DFT results

Task: estimate the r2SCAN+rVV10 result for ordered Hf0.5Zr0.5Br2 in #11.
Answer: formation energy -1.41 eV/atom

Task: estimate the DFT-PBE result for the (110) surface of MgCd2ZnS2O2 in Amm2 (8.7 Å film).
Answer: conduction band minimum below the vacuum level 4.35 eV

Q: What does DFT-r2SCAN give for CuTh2N3 in Immm?
A: The density is 9.39 g/cm^3, the energy above the lowest-energy combination of other phases is 109 meV per atom and the cohesive energy is 6.35 eV/atom.

Q: What does r2SCAN+rVV10 give for BaAsS3 in P21/c?
A: The formation energy is -1.18 eV/atom.

Task: estimate the PET-OMAD-S (machine-learned potential) result for HfAu2Al in #225.
Answer: K_0 145 GPa

Task: estimate the DFT-HSE06 result for LaGaN2 in I-42d.
Answer: net spin moment 0.00 Bohr magnetons per atom

Q: What does r2SCAN+rVV10 give for CaMgSn2O6 in #146?
A: The volume is 11.9 Å³/atom.

Q: What does r2SCAN+D4 give for disilicon hexaiodide (SiI3) in #148?
A: The formation energy is -0.41 eV/atom.